First-principles data

Pt₇Mn₄ [P1̄]; GGA-PBEsol (remark: not the ground state); unit-cell volume: 159.4 Å³; number of atoms in the cell: 11
ordered ZnSe₀.₂₅Te₀.₇₅ [Pmm2]; PET-OMAD-S+D3(BJ) (machine-learned potential); unit cell volume: 204.6 Å³; number of atoms in the cell: 8
Au₂CuSn [P4/mmm]; HSE; unit-cell volume (Z = 1): 70.64 Å³
zinc-blende aluminum monophosphide; r²SCAN; unit cell volume (8 atoms): 163.9 Å³; volume per atom: 20.48 Å³
V₁₂PbAs₃ [Fm3̄]; r²SCAN; cell volume V: 876.2 Å³; number of formula units Z: 4
SbO₂At [Cmcm]; optB88-vdW (remark: doubtful: it relaxed to a cell whose proportions differ from the given one's by over 8%); unit cell volume: 380.6 Å³; number of formula units Z: 4; volume per atom: 23.79 Å³
Mg₂HgZnPo₄ [I4̄2m]; r2SCAN+rVV10; cell volume V: 566.1 Å³; number of formula units Z: 2; volume per atom: 35.38 Å³
Zr2V3Pt [P63/mmc]; MACE-MPA-0 (machine-learned potential); cell volume (Z = 2): 203.9 Å³; volume per atom: 16.99 Å³
Ba₂ScNbO₆ [Pmm2]; MACE-MPA-0 (machine-learned potential); unit cell volume (10 atoms): 146.6 Å³
Ti3VFe2 [P4/mmm]; r²SCAN; unit cell volume (6 atoms): 82.26 Å³; volume per atom: 13.71 Å³
KS [Immm]; MACE-MPA-0 (machine-learned potential); unit cell volume (8 atoms): 270.0 Å³
In₆ClBr₅ [C2/m]; SevenNet-l3i5 (machine-learned potential); cell volume V: 779.8 Å³; number of atoms in the cell: 24